[r2SCAN meta-GGA] tetragonal Co1 Gd1 Si1 (P4/nmm, tetragonal), Gd-155 Moessbauer spectrometry: isomer shift against a source in SmPd3 (Gd) = 0.37 mm/s, quadrupole coupling (Gd) = 0.85 mm/s, field gradient Vzz (Gd) = 1.93 ×10²¹ V/m², field gradient's asymmetry (Gd) = 0.00
[r2SCAN meta-GGA] rhombohedral Al15 Er4 Gd1 (R-3m, rhombohedral), Gd-155 Moessbauer spectrometry: isomer shift against a source in SmPd3 (Gd) = 0.47 mm/s, quadrupole coupling (Gd) = 3.38 mm/s, field gradient Vzz (Gd) = 7.69 ×10²¹ V/m², field gradient's asymmetry (Gd) = 0.01